Calculations on Hf2GaAl in P4/mmm with r²SCAN yield a transport spin polarisation P_t (negative for minority spin) of 0.00 %, a minimum directional plasma frequency of 5.13 eV, a largest principal value of the plasma frequency tensor of 6.06 eV, a resistivity–mean free path product of 9.6 10⁻¹⁶ Ω m², a ρλ along the best axis of 8.7 10⁻¹⁶ Ω m² and a worst-axis ρλ product of 11.8 10⁻¹⁶ Ω m².
Calculations on BaPdP2O8 in C2/m with r²SCAN yield an energy spacing of the two uppermost valence bands of 0.58 eV.
With PET-OMat-S (machine-learned potential), we obtain for Sr2AgSn in P21/m a cell volume per atom of 34.2 Å3/atom.
Calculations on GaLaI4 in C2/m with r²SCAN+rVV10 shifted to the HSE06 gap yield a n(0) of 2.23, a high-frequency relative permittivity of 4.98, an optical constant n at 589 nm of 2.39, a Δn(λ → ∞) of 0.158, a birefringence (λ = 589 nm) of 0.231 and a direct absorption edge (α = 1 μm⁻¹) of 2.85 eV.